First-principles data

Compound; Space group; Theory; Computed band gap [eV]
Bi1 Cr1 F5; C2/c; HSE06; 3.48